{"formula": "cubic LaAlO₃", "sg": "Pm-3m", "xc": "r²SCAN", "energy separation between the two highest valence bands [eV]": 0.00}
{"formula": "aleksite (PbBi₂Te₂S₂)", "xc": "r²SCAN+rVV10", "energy separation between the two highest valence bands [eV]": 0.70}